First-principles data

Formula, Symmetry, Case, Functional, Result
Pt₂MoW, "Pmmm, No. 47", keeping the WMoRh₂ lattice, DFT-r2SCAN, mean NN distance 2.731 Å; mean bond length between the Pt site and its 12 nearest neighbours 2.741 Å
Mg₇H₄P₆O₂₄, "P1̄, No. 2", -, DFT-r2SCAN, elastic stiffness constant C11 225 GPa; elastic stiffness constant C12 63.5 GPa; elastic stiffness constant C13 52.4 GPa; elastic stiffness constant C22 201 GPa; elastic stiffness constant C23 70.3 GPa; elastic stiffness constant C33 167 GPa
interface between Sr and ZnTe(001), -, -, DFT-r2SCAN, specific interface energy γi -4.06 J/m^2
Mo₂B₃, "Cmcm, No. 63", -, DFT-r2SCAN, Mo-4d N(EF) per eV per Mo atom 0.79; B-2p N(EF) per eV per B atom 0.094
Sr₂CoB₂O₆, "C2/m, No. 12", -, r²SCAN+U, electron effective mass m* 35.00 m0
Co₅Cu₃Sr₆Ba₂O₂₄, "P2, No. 3", -, r²SCAN+U, total magnetic moment per atom 0.39 μB per atom
LiMn2FeO6, C2/m, -, r²SCAN+U, mean atomic volume 10.7 Å3/atom
K₃FrI₄, "Cmmm, No. 65", -, DD-RSH-CAM, calculated lowest direct bandgap 6.311 eV
Sr6TiO8, Fm-3m, at 300 K, DFT-r2SCAN, size of cubic forces relative to harmonic forces in per cent for classical thermal motion 15; percentage contribution of four-phonon processes to the scattering of heat-carrying phonons 7; off-diagonal contribution to lattice thermal conductivity in percent 10
LaMn3Ga4O12, Im-3, -, r²SCAN+U, La root mean square displacement (1D RMSD) at 0 K 0.031 Å; Mn root mean square displacement (1D RMSD) at 0 K 0.041 Å; Ga root mean square displacement (1D RMSD) at 0 K 0.035 Å; O root mean square displacement (1D RMSD) at 0 K 0.053 Å
Sr3Ni4Ir2, C2/m, -, DFT-r2SCAN, "relative change in magnetic moment per unit volumetric strain, (dM/M)/(dV/V) 5.40; bulk modulus (K) 70.7 GPa"
Na₂Rb₃Cl₃F₂, "I4/mmm, No. 139", -, DFT-HSE06, calculated Eg^dir 6.24 eV; calculated E_gap with SO coupling 6.19 eV